Computed values

Task: estimate the r²SCAN result for Ir8Fe (#139).
Answer: cell volume V (Z = 2) 252.2 Å³ and volume per atom 14.01 Å³

Q: What does r2SCAN+U give for CuCsO (#14)?
A: The cell volume V is 1167 Å³ and the number of atoms in the cell is 48.

Q: What does r²SCAN give for Co8Pt16BP3 (P4mm)?
A: The cell volume V is 395.6 Å³ and the number of atoms in the cell is 28.

Task: estimate the PBEsol result for chalcopyrite GaAgTe2.
Answer: cell volume V 477.2 Å³, number of atoms in the cell 16 and volume per atom 29.82 Å³

Q: What does r2SCAN+D4 give for SbSeBr (#186)?
A: The cell volume V (6 atoms) is 181.1 Å³ and the volume per atom is 30.19 Å³.

Task: estimate the PET-OMAD-S (machine-learned potential) result for CdSiP2 (I-42d).
Answer: cell volume V 334.7 Å³ and number of formula units Z 4

Task: estimate the SevenNet-0 (machine-learned potential) result for Na2Ga2OSe3 (C2).
Answer: cell volume V (Z = 2) 371.5 Å³

Task: estimate the r²SCAN result for Be2RuTi (#225).
Answer: cell volume V (16 atoms) 181.3 Å³

Q: What does PBE+D3(BJ) give for BeSO4 (#216)?
A: The cell volume V is 355.7 Å³, the number of atoms in the cell is 24 and the volume per atom is 14.82 Å³.

Q: What does r²SCAN give for B2AsN (#160)?
A: The cell volume V (hexagonal axes) is 234.7 Å³, the number of atoms in the cell is 24 and the volume per atom is 9.779 Å³.

Task: estimate the r2SCAN+rVV10 result for Y2ZnSe4 (Fd-3m).
Answer: cell volume V 1486 Å³ and number of formula units Z 8

Task: estimate the HSE06 result for Ba4Zr3S10 (I4/mmm).
Answer: cell volume V (Z = 2) 893.5 Å³

Q: What does r²SCAN give for A15 Mo3Si?
A: The cell volume V (Z = 2) is 116.9 Å³.

Task: estimate the PBEsol result for rock-salt AgF.
Answer: cell volume V 116.2 Å³ and number of atoms in the cell 8

Q: What does AM05 give for NbHfC2 (#123)?
A: The cell volume V (4 atoms) is 45.99 Å³.

Q: What does HISS give for TiZrGeSi3 (#5)?
A: The cell volume V is 185.2 Å³ and the number of formula units Z is 2.

Q: What does PBE give for InGaPSb (Pmm2)?
A: The cell volume V is 112.5 Å³, the number of atoms in the cell is 4 and the volume per atom is 28.11 Å³.

Task: estimate the PBEsol result for Cu3V (#225).
Answer: cell volume V 187.7 Å³ and number of atoms in the cell 16

Q: What does PBE give for K3B6O10Cl (#160)?
A: The cell volume V (hexagonal axes, Z = 3) is 811.8 Å³.

Task: estimate the vdW-DF-cx result for bixbyite Y2O3.
Answer: cell volume V 1182 Å³ and number of atoms in the cell 80

Task: estimate the PBE0 result for alpha-MoO3 (#62) (remark: it relaxed far from the starting structure).
Answer: cell volume V 233.9 Å³ and number of atoms in the cell 16

Task: estimate the rev-vdW-DF2 result for SnCdGe2O4 (#8).
Answer: cell volume V 234.7 Å³, number of atoms in the cell 16 and volume per atom 14.67 Å³

Task: estimate the optB86b-vdW result for Zr2Si (#189).
Answer: cell volume V 176.3 Å³ and number of formula units Z 3

Task: estimate the r²SCAN result for Hf2Ge2SbTe (#99).
Answer: cell volume V 126.1 Å³ and number of formula units Z 1